With PET-OMat, harmonic, at constant volume, on a structure that the potential relaxed and DFT didn't, we obtain for Ba$_2$SmMgN$_3$ (space group C2/m) a harmonic phonon heat capacity at 298 K calculated with a machine-learned potential of 152.6 J/(mol K). Calculations on CuScO (space group R3) with PET-MAD, harmonic, at constant volume, on a structure that the potential relaxed and DFT didn't yield a harmonic phonon heat capacity at 298 K calculated with a machine-learned potential of 63.3 J/(mol K).